First-principles data

DFT-HSE06 run on GeTe₄Tl₂Zn (I4̄2m, no. 121) finished: calculated Eg = 0.70 eV
DFT-r2SCAN run on CuN₂NiSr₂ (Pmmm, no. 47) finished: shear modulus = 47.3 GPa, E-modulus = 122 GPa, Poisson's coefficient ν = 0.29, density = 5.32 g/cc, bulk modulus (K) = 95.1 GPa, A^U = 1.2
DFT-r2SCAN run on AlB₄Mo (Immm, no. 71) finished: minimum B–B interatomic distance = 1.69 Å, shortest Al–B bond length = 2.37 Å, shortest Mo–B bond length = 2.38 Å
r²SCAN+rVV10 run on F₂NbRb₅S₄ (Amm2, no. 38) finished: effective electron mass in the c direction = 1.7 m₀, effective electron mass in the b direction = 3.0 m₀, electron effective mass along the a axis = 4.3 m₀
DFT-HSE06 run on N₂PRb (C2/c, no. 15) finished: calculated smallest direct gap = 4.64 eV, calculated band gap including spin-orbit coupling = 4.64 eV
SCAN+rVV10 run on Ca₂Pd₃Si (R3̄m, no. 166) finished: ΔHf = -0.87 eV atom⁻¹
DFT-HSE06 run on Mg3Y2Au4 (P-3m1), (10-10) surface, 16.4 Å film finished: calculated Eg = 0.00 eV
DFT-r2SCAN run on B₃O₆Sb (C2, no. 5) finished: Kurtz–Perry effective second-harmonic generation coefficient dKP = 1.15 pm/V, d_max for E(2ω) ∥ E(ω) = 1.59 pm/V, nonlinear optical Miller delta δM = 0.102 pm/V
DFT-r2SCAN run on Ca₄GaMg₃ (P4/mmm, no. 123) finished: mean Bader basin volume V_Bader of Ca = 17.4 Å3, mean Bader basin volume V_Bader of Mg = 41.5 Å3, mean Bader basin volume V_Bader of Ga = 40.4 Å3
r²SCAN+rVV10 run on CaAgBi2 (P4/nmm) finished: unscreened plasma energy of the conduction electrons = 4.67 eV, lowest of the three principal unscreened plasma energies = 3.77 eV, energy of the lowest plasmon mode = 2.32 eV, transparency bandwidth above the plasmon resonance = 0.00 eV, localized surface plasmon resonance quality factor −ε1/ε2 at 633 nm = 1.2, percentage of solar radiation absorbed by an opaque slab = 33 %
DFT-r2SCAN run on β-diniobium nitride finished: shear modulus = 135 GPa, E-modulus = 348 GPa, Poisson's coefficient ν = 0.29, density = 8.21 g/cc, bulk modulus (K) = 271 GPa, A^U = 0.22; vs experiment: Nb2N (phase not stated): density = 8.08 g/cm³
DFT-PBEsol run on Cr₃FeMo₂ (R3̄m, no. 166), with the lattice vectors of Nb₂Cr₃Fe finished: average nearest-neighbor distance = 2.527 Å, mean Mo-site bond distance (CN = 16) = 2.858 Å
DFT-r2SCAN run on CuGe₃Sr₂ (Fmmm, no. 69) finished: mean atoms-in-molecules (AIM) charge on Sr = 1.39 e, mean atoms-in-molecules (AIM) charge on Cu = -0.37 e, mean atoms-in-molecules (AIM) charge on Ge = -0.80 e
DFT-r2SCAN run on AlGa₂Pt₂ (P3̄m1, no. 164), with the lattice vectors of Ni₂Ga₂Al finished: average nearest-neighbor distance = 2.359 Å, mean Pt-site bond distance (CN = 11) = 2.549 Å
HSE06 with spin-orbit coupling run on BF₂₄P₇Pt₂ (R3m, no. 160) finished: HSE06+SOC band gap = 4.08 eV, spin splitting at the top of the valence band with the HSE06 hybrid functional = 0.000 meV, linear spin-splitting coefficient at the valence band maximum (HSE06) = 0.06 eV Å, relative weight of the Rashba component in the HSE06 valence-band-edge spin texture = 29 %, single-axis spin fraction at the valence band edge in HSE06 = 94 %, overall single-axis fraction of the VBM spin texture (HSE06) = 82 %
r²SCAN+rVV10 run on C₃HClS₃ (P2₁/c, no. 14) finished: hole effective mass along the b axis = 2.8 m₀, hole effective mass mh* at 15° to the [101̄] axis = 5.0 m₀, mh* (31° from a*) = 12 m₀